Sc8O2N in P-3m1, #164 by r2SCAN meta-GGA => convex hull distance ΔE_hull 109 meV/atom, cohesive energy of the solid 5.36 eV per atom, DOS at the Fermi level 0.47 per eV per atom, band value of the electronic specific heat coefficient 12.1 mJ/(mol K²), theoretical density 3.20 g cm⁻³
Pb3EuCl8 in R-3m, #166 by r2SCAN+rVV10 => convex hull distance ΔE_hull 103 meV/atom, cohesive energy of the solid 3.56 eV per atom, DOS at the Fermi level 0.26 per eV per atom, band value of the electronic specific heat coefficient 7.3 mJ/(mol K²), theoretical density 4.88 g cm⁻³, formation energy with SOC -1.635 eV per atom